| Compound | Symmetry | Functional | Result |
|---|---|---|---|
| CuMgCl4 | P21/c | r²SCAN+rVV10 | unit cell volume 253.9 Å³; number of atoms in the cell 12 |
| Y₄CNS₂ | P2/m, No. 10 | rev-vdW-DF2 | unit cell volume 144.5 Å³; number of atoms in the cell 8 |
| Zr2As3PS12 | Pm | PET-MAD-S 1.6 (machine-learned potential) | unit cell volume (18 atoms) 481.9 Å³ |
| Sn2S | P63/mmc | r²SCAN+SOC | unit cell volume (Z = 2) 146.6 Å³ |
| strontium bismuth niobium oxide (Sr₂BiNbO₆) | Amm2, No. 38 | PBEsol | unit cell volume (20 atoms) 457.3 Å³ |
| NiRh5Zn4 | P4/mmm | r2SCAN | unit cell volume 131.6 Å³; number of atoms in the cell 10 |
| NiCuAl₃ intermetallic | P3m1, No. 156 | PET-OMat-S (machine-learned potential) | unit cell volume 71.23 Å³; number of atoms in the cell 5 |
| ordered GaAl₀.₅In₀.₅O₃ | R3, No. 146 | MACE-MPA-0 (machine-learned potential) | unit cell volume (hexagonal axes, 30 atoms) 310.6 Å³ |
| strontium aluminum lead oxide (SrAl₂PbO₆) | Imm2, No. 44 | MACE-MPA-0 (machine-learned potential) | unit cell volume (20 atoms) 222.5 Å³ |
| ScTa3Fe8 | R3m | r2SCAN | unit cell volume (hexagonal axes) 491.0 Å³; number of formula units Z 3 |
| mercury gold oxide (HgAu₂O₂) | C2/c, No. 15 | r²SCAN+rVV10 | unit cell volume 346.6 Å³; number of formula units Z 4 |
| copper yttrium scandium nitride (CuY₂ScN) | P4/mmm, No. 123 | PET-OMAD-S (machine-learned potential) | unit cell volume 95.25 Å³; number of atoms in the cell 5 |